First-principles data

formula & symmetry & case & functional & result \\
\hline
Mg$_{3}$V$_{2}$O$_{8}$ & Cmce & under biaxial strain of -0.5% in the (001) plane & GGA-PBEsol & minimum optical phonon frequency ω$_{min}$ at the Γ point (imaginary modes negative) 135.7 cm-1; one-third of the trace of the high-frequency dielectric tensor 3.807; directionally averaged long-wavelength refractive index 1.951 \\
Gd$_{5}$O$_{4}$(SeO$_{3}$)$_{2}$Br$_{3}$ & C2/m & - & r²SCAN & ΔE$_{f}$ -2.7 eV per atom \\
LaCuP$_{2}$ & Fmm2 & - & r²SCAN & electron occupation of the 5d subshell per lanthanum atom 2.1; electron occupation of the 4f subshell per lanthanum atom 0.2; DOS-weighted average of E − E$_{F}$ over occupied La 4f states -1.90 eV; electron occupation of the 3d subshell per copper atom 9.7; DOS-weighted average of E − E$_{F}$ over occupied Cu 3d states -3.15 eV; electron occupation of the 3p subshell per phosphorus atom 3.7 \\
Tb3Au3Sb4 & I-43d & at 300 K & r²SCAN & 50% quantile of the κ$_{L}$-weighted phonon frequency distribution 25 cm-1; 90% quantile of the κ$_{L}$-weighted phonon frequency distribution 67 cm-1 \\
Ho$_{5}$Pd$_{2}$In$_{4}$ & Pbam & - & r²SCAN & electron occupation of the 5d subshell per holmium atom 2.1; DOS-weighted average of E − E$_{F}$ over occupied Ho 5d states -2.26 eV; electron occupation of the 4d subshell per palladium atom 9.2; DOS-weighted average of E − E$_{F}$ over occupied Pd 4d states -3.73 eV; electron occupation of the 5s subshell per indium atom 1.1; DOS-weighted average of E − E$_{F}$ over occupied In 5s states -5.84 eV \\
Ca$_{6}$AsN$_{2}$I$_{3}$ & C2/m & - & r²SCAN+rVV10 & effective mass of holes at an angle of 5° to [10$\bar{1}$] 5.9 m_e; m*$_{h}$,b 8.5 m_e; effective mass of holes at an angle of 2° to [101] 8.5 m_e \\
Ta2Co & I4/mcm & - & PBEsol+DMFT & maximum PM-phase persistent d-shell moment 0.086 Bohr magnetons; maximum equal-time d-shell moment 1.435 Bohr magnetons; mass enhancement m*/m 1.075 \\
WNb$_{2}$S$_{2}$Se$_{4}$ & P3m1 & - & r²SCAN+rVV10 & density 6.691 g/cc; mean nearest-neighbour distance 2.526 angstrom; a-axis lattice constant 3.401 angstrom; cell parameter along the c axis 18.57 angstrom; average W-site bond length (6 nearest neighbors) 2.497 angstrom \\